{"compound": "orthorhombic CaPd5Sb2", "space_group": "Immm", "method": "r²SCAN", "ε_2 at 0.5 eV excluding the intraband (Drude) term": 70, "ε_2 at 0.75 eV excluding the intraband (Drude) term": 44, "ε_2 at 1 eV excluding the intraband (Drude) term": 32, "ε_2 at 1.25 eV excluding the intraband (Drude) term": 21, "ε_2 at 1.5 eV excluding the intraband (Drude) term": 18, "ε_2 at 2 eV excluding the intraband (Drude) term": 14}
{"compound": "SrGeO3/LaAlO3 on LaAlO3(001)", "method": "a dielectric-dependent hybrid + SOC", "remark": "this method failed a lab check: barrier for electrons", "band offset CBM(LaAlO3) − CBM(SrGeO3) [eV]": 3.118}
{"compound": "rhombohedral Sr2Pd5Au12", "space_group": "R-3m", "method": "r²SCAN", "ε_2 at 0.5 eV excluding the intraband (Drude) term": 56, "ε_2 at 0.75 eV excluding the intraband (Drude) term": 25, "ε_2 at 1 eV excluding the intraband (Drude) term": 23, "ε_2 at 1.25 eV excluding the intraband (Drude) term": 22, "ε_2 at 1.5 eV excluding the intraband (Drude) term": 23, "ε_2 at 2 eV excluding the intraband (Drude) term": 16}
{"compound": "trigonal RbKCd2As2", "space_group": "P-3m1", "system": "on the lattice of RbKCd2P2", "method": "PBEsol+D3(BJ)", "theoretical VBM–CBM gap [eV]": 0.00}
{"compound": "rhombohedral SrLaNS", "space_group": "R3m", "method": "r²SCAN", "remark": "without LO-TO splitting", "highest Γ-point phonon frequency [cm⁻¹]": 385}
{"compound": "hexagonal Sc4AlC2S", "space_group": "P-6m2", "method": "r²SCAN", "electron occupation of the 3d subshell per scandium atom": 1.7, "Sc 3d-band center vs. E_F (occupied states) [eV]": -2.32, "electron occupation of the 3p subshell per aluminum atom": 2.3, "Al 3p-band center vs. E_F (occupied states) [eV]": -1.54, "electron occupation of the 2p subshell per carbon atom": 3.5, "C 2p-band center vs. E_F (occupied states) [eV]": -1.74}
{"compound": "Hf3Fe2Cu", "space_group": "P4/mmm", "system": "(110) surface, 6.6 Å film", "method": "r2SCAN+rVV10", "vacuum work function [eV]": 4.30}
{"compound": "tetragonal Mg3Rh2", "space_group": "I4/mmm", "method": "r²SCAN", "elastic stiffness C11 [GPa]": 167, "elastic stiffness C12 [GPa]": 73.2, "elastic stiffness C13 [GPa]": 68.7, "elastic stiffness C33 [GPa]": 85.5, "elastic stiffness C44 [GPa]": 64.8, "elastic stiffness C66 [GPa]": 71.8}
{"compound": "Na3MnOS3", "space_group": "Cmc21", "method": "r²SCAN", "electron effective mass for density of states calculations [m_0]": 1.8, "conduction-band effective DOS at 300 K [cm⁻³]": 6e+19, "energy distance to the next-lowest conduction band with the same spin orientation [eV]": 0.04, "energy distance to the bottom of the conduction band of opposite spin [eV]": 0.68, "hole eff. mass [m_0]": 7.3, "density-of-states mass m_d* for holes [m_0]": 3.8}
{"compound": "hexagonal CdSe(11-20)/Ca3BiN(110) stack", "method": "r2SCAN+rVV10", "work of separation [J m⁻²]": 0.91, "shortest film–substrate distance [Å]": 2.20}
{"compound": "triclinic C8H5Br3FNO", "space_group": "P-1", "method": "r2SCAN+rVV10", "E_above_hull [meV atom⁻¹]": 301, "E_coh per atom [eV/atom]": 4.72, "crystal density [g/cm³]": 2.59}
{"compound": "tetragonal YNbO4", "space_group": "I41/a", "system": "-2% biaxial strain in the (001) plane", "method": "GGA-PBEsol", "threshold energy for strong absorption (10 per micrometer) [eV]": 4.335, "R at 589 nm [%]": 16.98, "refractive index at 589 nm": 2.402, "k (589 nm)": 0.000, "refractive index at 193 nm": 2.636, "k (193 nm)": 0.975}
{"compound": "orthorhombic Ta6Cr5Ru", "space_group": "Immm", "method": "r²SCAN", "ρλ along the worst axis [×10⁻¹⁶ Ω m²]": 11.2, "transport spin polarisation [%]": -27}
{"compound": "orthorhombic K4Au2BiSb", "space_group": "Amm2", "method": "r2SCAN+rVV10", "electron occupation of the 3p subshell per potassium atom": 6.0, "centre of gravity of the occupied K 3p states with respect to the top of the valence band [eV]": -14.77, "electron occupation of the 5d subshell per gold atom": 9.8, "centre of gravity of the occupied Au 5d states with respect to the top of the valence band [eV]": -3.65, "electron occupation of the 6s subshell per bismuth atom": 1.8, "centre of gravity of the occupied Bi 6s states with respect to the top of the valence band [eV]": -10.20}
{"compound": "YCrGeO5", "space_group": "Pbam", "method": "r2SCAN+U", "vibrational Helmholtz energy A_vib at 50 K [meV atom⁻¹]": 74, "vibrational Helmholtz energy A_vib at 100 K [meV atom⁻¹]": 74, "vibrational Helmholtz energy A_vib at 200 K [meV atom⁻¹]": 67, "vibrational Helmholtz energy A_vib at 298 K [meV atom⁻¹]": 53, "vibrational Helmholtz energy A_vib at 600 K [meV atom⁻¹]": -22, "vibrational Helmholtz energy A_vib at 1000 K [meV atom⁻¹]": -177}
{"compound": "Th5Pb3", "space_group": "P63/mcm", "method": "r²SCAN", "lead electric field gradient (V_zz) [×10²¹ V/m²]": -14.5, "asymmetry parameter of the electric field gradient at Pb": 0.89}